DFT results

PBEsol run on trigonal As₃Ga₄In₂P₃ (space group P3m1) finished: unit-cell volume (12 atoms) = 277.4 Å³
rev-vdW-DF2 run on triclinic S₃SeSn₂ (space group P1̄) finished: cell volume V = 292.4 Å³, number of formula units Z = 2
PET-OMat-S (machine-learned potential) run on tetragonal As₂Ga₃P (space group I4̄m2) finished: unit cell volume (Z = 2) = 273.6 Å³, volume per atom = 22.80 Å³
LAK run on cubic Cl₃CsPb (space group Pm3̄m) finished: unit cell volume (5 atoms) = 186.6 Å³
r²SCAN run on FeO2 (space group R3) finished: cell volume V (hexagonal axes) = 268.1 Å³, number of atoms in the cell = 27
r2SCAN+rVV10 run on orthorhombic O₆Sn₂TaTi (space group Pmm2) finished: unit-cell volume = 129.2 Å³, number of atoms in the cell = 10
RPBE run on CdS₄Yb₂ thiospinel finished: conventional cell volume = 1463 Å³, number of formula units Z = 8
PBEsol run on Ti3Au3Zn3Al2Ga (space group P-1) finished: unit cell volume (Z = 2) = 368.4 Å³, volume per atom = 15.35 Å³